{"formula": "orthorhombic Ti3O", "sg": "Cmcm", "xc": "HSE06", "lowest zone-center optical phonon frequency (negative if imaginary) [cm⁻¹]": 100.2}
{"formula": "tetragonal ScTaTi2P2", "sg": "I4mm", "xc": "PET-MAD-S 1.6 (machine-learned potential)", "lowest zone-center optical phonon frequency (negative if imaginary) [cm⁻¹]": 131.5}